Computed values

wurtzite ZnSe in P63mc, Se on Zn's site by HSE06 → E(-/2-) - E_VBM 1.90 eV, E_CBM - E(-/2-) 0.56 eV
cubic Y2O3 in Ia-3, Si on Y's site next to interstitial O by r2SCAN (remark: the host may rearrange around Si_Y–O_i(+3)) → E(3+/+) - E_VBM 0.00 eV
La3CuSiSe7 in P6_3, N_Se defect, site 6c at 0.11 0.58 0.73 by HSE06 (remark: further charges may be stable) → E(+/-) - E_VBM 0.37 eV, E_CBM - E(+/-) 1.91 eV
LiNbO3-type LiTaO3, Ti_Li defect by HSE06 → E(3+/2+) - E_VBM 3.62 eV, E_CBM - E(3+/2+) 1.78 eV, E(2+/+) - E_VBM 4.66 eV, E_CBM - E(2+/+) 0.74 eV
ferroelectric orthorhombic HfO2, Sr_Hf–F_O center by PBE0 (remark: the host may rearrange around F_O–Sr_Hf(+1)) → E(+/-) - E_VBM 1.41 eV
hexagonal Y(OH)3, F_O defect by r²SCAN with HSE06 band edges → E(+/-) - E_VBM 3.53 eV, E_CBM - E(+/-) 2.02 eV
Cs3AsS4 in Pnma, Vac_S defect, site 4c at 0.21 0.25 0.75 by r²SCAN+rVV10 with HSE06 band edges (remark: further charges may be stable; From another starting structure this defect rearranged the whole cell, so a lower form exists, its energies are upper limits, and its levels may be wrong) → E(2+/+) - E_VBM 0.19 eV, E_CBM - E(2+/+) 3.28 eV, E(+/0) - E_VBM 0.97 eV, E_CBM - E(+/0) 2.50 eV
wurtzite ZnO in P63mc, N on O's site next to S on O's site by HSE06 (remark: N_O–S_O(+4) may not be converged; N_O–S_O can rearrange into a lower defect) → E(4+/3+) - E_VBM 0.19 eV, E_CBM - E(4+/3+) 2.34 eV
ZnGa2Se4 (zinc gallium selenide) in P-42m, Al_Zn defect by r²SCAN with HSE06 band edges → E(+/0) - E_VBM 2.15 eV, E_CBM - E(+/0) 0.02 eV
ordered Hf0.5Zr0.5O2 in P2_1, P_O defect, site 2a at 0.43 0.14 0.37 by DD-RSH-CAM (remark: further charges may be stable) → E(3+/+) - E_VBM 3.58 eV, E_CBM - E(3+/+) 3.15 eV, E(+/-) - E_VBM 3.97 eV, E_CBM - E(+/-) 2.77 eV
ferroelectric LiNbO3, Ru_Nb defect by r²SCAN with HSE06 band edges → E(-/2-) - E_VBM 3.55 eV, E_CBM - E(-/2-) 1.48 eV, E(2-/3-) - E_VBM 3.94 eV, E_CBM - E(2-/3-) 1.09 eV
AgNO3 in R3c, Sr_Ag defect by HSE06 → E(+/0) - E_VBM 2.98 eV, E_CBM - E(+/0) 0.60 eV, E(0/-) - E_VBM 3.40 eV, E_CBM - E(0/-) 0.18 eV
PtSnSe (platinum tin selenide) in Pca2_1, I_Se defect by DD-RSH-CAM (remark: further charges may be stable) → E(+/0) - E_VBM 0.46 eV, E_CBM - E(+/0) 0.00 eV
ordered Cd0.8Zn0.2S in R3m, S_Zn defect by r²SCAN with HSE06 band edges → E(2+/+) - E_VBM 0.04 eV, E_CBM - E(2+/+) 2.15 eV, E(+/0) - E_VBM 0.65 eV, E_CBM - E(+/0) 1.55 eV, E(0/-) - E_VBM 1.81 eV, E_CBM - E(0/-) 0.39 eV
LaCuHf2N4 (lanthanum copper hafnium nitride) in Cmcm, Zr_La defect by r²SCAN with HSE06 band edges (remark: further charges may be stable) → E(+/0) - E_VBM 1.00 eV, E_CBM - E(+/0) 0.00 eV
Li2MgSi in P-43m, P on Si's site by r²SCAN with HSE06 band edges → E(+/0) - E_VBM 0.48 eV, E_CBM - E(+/0) 0.02 eV